compound & space group & case & method & magnetic moment per atom [Bohr magnetons per atom] \\
\hline
GaCoF$_{6}$ & R$\bar{3}$ & +1.5% [0001] uniaxial strain & r²SCAN & 0.5 \\
CaZr5C3 & P4/mmm & - & r²SCAN & 0.0 \\